Calculated properties

Calculations on rhombohedral BaMoF6 (R-3, #148) with r2SCAN+U yield a band-gap shift per unit pressure of 6.6 meV/GPa, a computed slope of E_g versus the natural logarithm of volume of -0.06 eV, a computed volume deformation potential of the minimum direct band gap of -0.15 eV, a log-log slope of magnetic moment versus volume of 0.00 and a hydrostatic bulk modulus of 9.6 GPa.
Calculations on tetragonal Sr2YCu2NbO8 (P4/mmm, #123) with DFT (r2SCAN) yield a band-gap shift per unit pressure of 7.4 meV/GPa, a computed slope of E_g versus the natural logarithm of volume of -1.04 eV, a computed volume deformation potential of the minimum direct band gap of 0.35 eV, a log-log slope of magnetic moment versus volume of 0.35 and a hydrostatic bulk modulus of 141 GPa.
Calculations on Al2SiTe (I-42d) with r2SCAN+rVV10 yield a band-gap shift per unit pressure of -29.1 meV/GPa, a computed slope of E_g versus the natural logarithm of volume of 1.74 eV, a computed volume deformation potential of the minimum direct band gap of 1.74 eV and a hydrostatic bulk modulus of 59.8 GPa.
With r2SCAN+rVV10, we obtain for triclinic C14H26CdN2O12 (P-1, #2) a band-gap shift per unit pressure of -1.1 meV/GPa, a computed slope of E_g versus the natural logarithm of volume of 0.02 eV and a hydrostatic bulk modulus of 14.4 GPa.
With r2SCAN+U, we obtain for double perovskite Ba2CoReO6 a band-gap shift per unit pressure of -2.1 meV/GPa, a computed slope of E_g versus the natural logarithm of volume of 0.30 eV, a computed volume deformation potential of the minimum direct band gap of 0.30 eV, a log-log slope of magnetic moment versus volume of 0.10 and a hydrostatic bulk modulus of 141 GPa.